Simulation summary

compound  symmetry  theory  energy above the hull (EAH) [meV/atom]  density ρ [g/cm^3]
FeCo7Ca4Sr4O24  #8  r²SCAN+U  98  5.13